Compound	Symmetry	Method	Result
FeCrTeO6	P42nm	r2SCAN+U	magnetic polarization J 0.24 T
CH3BrClF	Pnma	rVV10	V/N 14 Å³ per atom
Ta2Ru6B	Fm-3m	DFT-r2SCAN	D_calc 13.21 g cm⁻³; energy relative to competing phases 14 meV per atom; E_coh per atom 7.00 eV per atom; DOS at E_F 0.62 per eV per atom
TiTe2/PdSe2 monolayer contact	-	r2SCAN+rVV10	energy per unit area to separate the interface into unrelaxed slabs 0.277 J m-2; equilibrium interlayer distance d_eq 3.298 Å; WF of the contact 5.013 eV; vacuum-level shift ΔE_vac upon sheet adsorption 0.012 eV